{"formula": "trigonal Be2CdZn3Se6", "sg": "P3m1", "xc": "r²SCAN", "electron effective mass [m_0]": 0.16}